Gd3Y13O24 (P1); r2SCAN; shear modulus G 64.5 GPa; Young's modulus 169 GPa; Poisson's ratio ν 0.31; density ρ 5.54 g/cc; incompressibility K 147 GPa; universal anisotropy index (5G_V/GR + KV/KR − 6) 0.11
BaLa2Ti3O10 (Cmcm), hole-type charge carriers; r2SCAN + SOC; largest ratio of power factor to scattering time at room temperature 15 ×10¹⁰ W/(m K² s); largest ratio of power factor to scattering time at 600 K 23 ×10¹⁰ W/(m K² s); largest ratio of power factor to scattering time at 900 K 27 ×10¹⁰ W/(m K² s)